We ran r2SCAN meta-GGA on Sr2(NO3)(OH)3 (P-62m) and found that its phonon contribution to the entropy (T = 50 K) is 23 J/(mol K), its phonon contribution to the entropy (T = 100 K) is 74 J/(mol K), its phonon contribution to the entropy (T = 200 K) is 166 J/(mol K), its phonon contribution to the entropy (T = 298 K) is 238 J/(mol K), its phonon contribution to the entropy (T = 600 K) is 394 J/(mol K) and its phonon contribution to the entropy (T = 1000 K) is 523 J/(mol K). We ran r2SCAN meta-GGA on Ni3Au2In2 (R-3m) and found that its E_hull is 108 meV/atom, its cohesive energy is 3.71 eV per atom, its density of states at the Fermi energy is 0.55 per eV per atom, its unrenormalised electronic heat capacity coefficient is 9.03 mJ/(mol K²), its mass per unit volume is 12.06 g/cm³ and its formation energy with SOC is -0.062 eV per atom. When LaMgCo (P-1) is calculated with r2SCAN meta-GGA, the E_hull is 140 meV/atom, the cohesive energy is 3.42 eV per atom, the density of states at the Fermi energy is 0.54 per eV per atom, the unrenormalised electronic heat capacity coefficient is 3.81 mJ/(mol K²) and the mass per unit volume is 5.36 g/cm³. When TiMo8 (C2/m) is calculated with PBEsol+DMFT, the γ is 13.752 mJ/(mol K²). When SrCr2B6 (Immm) is calculated with r2SCAN meta-GGA, the E_hull is 86 meV/atom, the cohesive energy is 5.48 eV per atom, the density of states at the Fermi energy is 0.34 per eV per atom, the unrenormalised electronic heat capacity coefficient is 7.20 mJ/(mol K²) and the mass per unit volume is 4.90 g/cm³. We ran r2SCAN meta-GGA on Fe5Co3 (P4/mmm) and found that its E_hull is 2 meV/atom, its cohesive energy is 4.87 eV per atom, its density of states at the Fermi energy is 0.35 per eV per atom, its unrenormalised electronic heat capacity coefficient is 6.56 mJ/(mol K²) and its mass per unit volume is 8.25 g/cm³. When V4ZnC2Sb (P-6m2) is calculated with PBEsol+DMFT, the γ is 25.136 mJ/(mol K²). We ran r2SCAN meta-GGA on Pd5Pt5Cu2 (C2/m) and found that its E_hull is 22 meV/atom, its cohesive energy is 4.79 eV per atom, its density of states at the Fermi energy is 1.27 per eV per atom, its unrenormalised electronic heat capacity coefficient is 36.0 mJ/(mol K²), its mass per unit volume is 15.56 g/cm³ and its formation energy with SOC is -0.072 eV per atom. We ran PBEsol+DMFT on MnB4 (Pnnm) and found that its γ is 8.915 mJ/(mol K²). When Ta2FePd9 (P4/mmm) is calculated with r2SCAN meta-GGA, the E_hull is 32 meV/atom, the cohesive energy is 5.15 eV per atom, the density of states at the Fermi energy is 0.24 per eV per atom, the unrenormalised electronic heat capacity coefficient is 6.8 mJ/(mol K²), the mass per unit volume is 12.68 g/cm³ and the formation energy with SOC is -0.360 eV per atom. Experimentally, In2Mo15Se19 (R-3c) has a density of 6.59 g/cm³ (rhombohedral, directly measured density). When In2Mo15Se19 (R-3c) is calculated with r2SCAN meta-GGA, the E_hull is 23 meV/atom, the cohesive energy is 4.40 eV per atom, the density of states at the Fermi energy is 0.51 per eV per atom, the unrenormalised electronic heat capacity coefficient is 43.6 mJ/(mol K²) and the mass per unit volume is 6.49 g/cm³. When SrZnVF6 (P312) is calculated with r2SCAN+U, the phonon contribution to the entropy (T = 50 K) is 21.6 J/(mol K), the phonon contribution to the entropy (T = 100 K) is 70.2 J/(mol K), the phonon contribution to the entropy (T = 200 K) is 164.7 J/(mol K), the phonon contribution to the entropy (T = 298 K) is 237.6 J/(mol K), the phonon contribution to the entropy (T = 600 K) is 383.4 J/(mol K) and the phonon contribution to the entropy (T = 1000 K) is 495.9 J/(mol K). When pyrite-type ZnS2 is calculated with r2SCAN, harmonic, at constant volume, the harmonic heat capacity CV at 298 K (r2SCAN) is 67.2 J/(mol K). When Y2Mo3Si4 (P21/c) is calculated with r2SCAN meta-GGA, the E_hull is 7 meV/atom, the cohesive energy is 5.55 eV per atom, the density of states at the Fermi energy is 0.32 per eV per atom, the unrenormalised electronic heat capacity coefficient is 6.84 mJ/(mol K²) and the mass per unit volume is 6.36 g/cm³. When YRh6In5 (Cmmm) is calculated with r2SCAN meta-GGA, the E_hull is 3 meV/atom, the cohesive energy is 4.69 eV per atom, the density of states at the Fermi energy is 0.34 per eV per atom, the unrenormalised electronic heat capacity coefficient is 9.7 mJ/(mol K²) and the mass per unit volume is 10.46 g/cm³. When Mo2V2STe7 (P3m1) (+1% uniaxial strain along [0001], other dimensions held) is calculated with PBEsol+DMFT, the γ is 47.11 mJ/(mol K²). When Ir4Al8B (I41/acd) is calculated with r2SCAN meta-GGA, the E_hull is 0.0 meV/atom, the cohesive energy is 5.71 eV per atom, the density of states at the Fermi energy is 0.32 per eV per atom, the unrenormalised electronic heat capacity coefficient is 9.8 mJ/(mol K²), the mass per unit volume is 8.68 g/cm³ and the formation energy with SOC is -0.819 eV per atom. When HfNi2Cu (I4/mmm) is calculated with r2SCAN meta-GGA, the E_hull is 53 meV/atom, the cohesive energy is 5.23 eV per atom, the density of states at the Fermi energy is 0.39 per eV per atom, the unrenormalised electronic heat capacity coefficient is 3.64 mJ/(mol K²), the mass per unit volume is 11.45 g/cm³ and the formation energy with SOC is -0.349 eV per atom. When Ta2MoPt (P4/mmm) is calculated with r2SCAN meta-GGA, the E_hull is 82 meV/atom, the cohesive energy is 7.19 eV per atom, the density of states at the Fermi energy is 0.77 per eV per atom, the unrenormalised electronic heat capacity coefficient is 7.24 mJ/(mol K²), the mass per unit volume is 16.34 g/cm³ and the formation energy with SOC is -0.392 eV per atom. When Mn2TiSi (Fm-3m) is calculated with r2SCAN, quasi-harmonic to first order, at constant pressure, with the electrons' part, if any, the Cp(300 K) from r2SCAN is 91.6 J/(mol K). We ran r2SCAN meta-GGA on SrCaMg2Au4 (R-3m) and found that its E_hull is 29 meV/atom, its cohesive energy is 3.32 eV per atom, its density of states at the Fermi energy is 0.42 per eV per atom, its unrenormalised electronic heat capacity coefficient is 7.92 mJ/(mol K²), its mass per unit volume is 8.51 g/cm³ and its formation energy with SOC is -0.704 eV per atom. We ran r2SCAN+rVV10 on Au3Ga2Te4 (C2/c) and found that its E_hull is 106 meV/atom, its cohesive energy is 3.18 eV per atom, its density of states at the Fermi energy is 0.14 per eV per atom, its unrenormalised electronic heat capacity coefficient is 3.06 mJ/(mol K²), its mass per unit volume is 7.90 g/cm³ and its formation energy with SOC is -0.116 eV per atom. When Ba2LaAuO4(O2) (Pc) is calculated with r2SCAN, harmonic, the harmonic vibrational entropy at 298 K from r2SCAN is 283 J/(mol K), the max. phonon frequency at q = 0 (r2SCAN, without NAC) is 956 cm⁻¹, the frequency of the most unstable phonon mode from r2SCAN (negative, or 0 if all modes are stable) is 0 cm⁻¹, the r2SCAN frequency of the lowest optical mode at Γ (negative values denote imaginary frequencies) is 39 cm⁻¹, the average phonon frequency (r2SCAN) is 266 cm⁻¹ and the E_ZPE (r2SCAN) is 49.5 meV/atom. When K2NaBP2 (C2/m) is calculated with r2SCAN+rVV10, the phonon contribution to the entropy (T = 50 K) is 26.4 J/(mol K), the phonon contribution to the entropy (T = 100 K) is 75.6 J/(mol K), the phonon contribution to the entropy (T = 200 K) is 150.0 J/(mol K), the phonon contribution to the entropy (T = 298 K) is 200.4 J/(mol K), the phonon contribution to the entropy (T = 600 K) is 297.0 J/(mol K) and the phonon contribution to the entropy (T = 1000 K) is 370.8 J/(mol K). We ran r2SCAN meta-GGA on LiBaB3S6 (Cc) and found that its molar heat capacity at constant volume at 50 K is 63 J/(mol K), its molar heat capacity at constant volume at 100 K is 116 J/(mol K), its molar heat capacity at constant volume at 200 K is 177 J/(mol K), its molar heat capacity at constant volume at 298 K is 210 J/(mol K), its molar heat capacity at constant volume at 600 K is 252 J/(mol K) and its molar heat capacity at constant volume at 1000 K is 265 J/(mol K). When Zr2MoAg (P4/mmm) is calculated with PBEsol+DMFT, the γ is 8.980 mJ/(mol K²). When Sc3FeO (Pm-3m) is calculated with PBEsol+DMFT, the γ is 73.95 mJ/(mol K²). When Mg2Pd3Ag (Cmmm) is calculated with r2SCAN meta-GGA, the E_hull is 0.0 meV/atom, the cohesive energy is 3.64 eV per atom, the density of states at the Fermi energy is 0.24 per eV per atom, the unrenormalised electronic heat capacity coefficient is 3.36 mJ/(mol K²) and the mass per unit volume is 8.36 g/cm³. We ran PBEsol+DMFT on NiPtAu2Ag4 (Pm) (1 + 1 superlattice) and found that its γ is 16.840 mJ/(mol K²). We ran r2SCAN meta-GGA on BaAuZn (P63/mmc) and found that its E_hull is 0.0 meV/atom, its cohesive energy is 2.90 eV per atom, its density of states at the Fermi energy is 0.71 per eV per atom, its unrenormalised electronic heat capacity coefficient is 5.01 mJ/(mol K²), its mass per unit volume is 7.94 g/cm³ and its formation energy with SOC is -0.600 eV per atom. When Mg8IrPd2 (Immm) is calculated with r2SCAN meta-GGA, the E_hull is 26 meV/atom, the cohesive energy is 3.04 eV per atom, the density of states at the Fermi energy is 0.36 per eV per atom, the unrenormalised electronic heat capacity coefficient is 9.2 mJ/(mol K²), the mass per unit volume is 5.02 g/cm³ and the formation energy with SOC is -0.394 eV per atom. We ran r2SCAN+U on orthorhombic perovskite CaCoO3 (Pnma) and found that its E_hull is 102 meV/atom, its density of states at the Fermi energy is 0.04 per eV per atom, its unrenormalised electronic heat capacity coefficient is 0.40 mJ/(mol K²) and its mass per unit volume is 4.53 g/cm³.